Simulation summary

formula  symmetry  theory  Pugh's ratio B/G  vl [km/s]  transverse elastic wave velocity vt [km/s]  mean sound speed [km/s]  characteristic Debye temperature Θ [K]  minimal lattice thermal conductivity (k_min) [W/(m·K)]
hexagonal As2Ba3Ca3P4  P-62m  r2SCAN+rVV10  1.82  4.62  2.60  2.90  280  0.58